Computed values

zirconium nickel silicide ZrNi2Si3 (I4/mmm)
functional: r²SCAN
ρ_calc: 5.81 g/cc
energy relative to the most stable decomposition products: -11 meV per atom
cohesive energy per atom: 5.55 eV/atom
density of states at the Fermi level: 0.33 per eV per atom

zinc diarsenide (P43212), Se_As defect, at (0.0, 0.98, 0.87) on the 8b Wyckoff position
functional: r²SCAN with HSE06 band edges
zero-phonon line energy E_ZPL for capture of a hole by the defect with charge 0: 1.19 eV
relaxation energy for hole capture in charge state 0: 0.13 eV
mean phonon energy of the q → q + 1 hole-capture transition with q = 0: 20 meV
Huang–Rhys factor (lower bound) for hole capture in the 0 charge state: 6.3
classical hole capture barrier (q = 0): 2.24 eV
PL band maximum ħω_max for radiative capture of a VBM hole in charge state 0: 1.06 eV

LaAu2 intermetallic (P6/mmm)
functional: r²SCAN
(ρλ)_max (worst transport axis): 16.5 ×10⁻¹⁶ Ω m²

NaUO(PO4) (C2/c)
functional: r²SCAN+U
theoretical E_gap: 2.2 eV

Sr4Pd3Bi8 (P-4m2)
functional: r²SCAN+rVV10
average QTAIM atomic volume of Sr: 19.9 Å3
average QTAIM atomic volume of Pd: 22.6 Å3
average QTAIM atomic volume of Bi: 37.6 Å3

La2IrGe2 (C2/m), (20-1) surface
functional: r²SCAN
work function: 2.3 eV

magnesium hafnate (R3c)
functional: DD-r²SCANH with spin-orbit coupling
DD-r2SCANH minimum direct gap minus fundamental gap: 0.00 eV

amorphous Al70Hf16Si14 oxide
functional: r²SCAN+rVV10
remark: a learned potential made the glass
volumetric mass density: 4.351 g/cc
Young's modulus (Y): 151.541 GPa
cation coordination number (mean): 4.852
mean nearest-neighbour bond distance: 1.853 Å
formation energy per atom: -3.261 eV/atom